Within r2SCAN, NaZrAsO5 [#15] is found to have a mean distance from the Na site to its 7 nearest neighbours of 2.581 Å.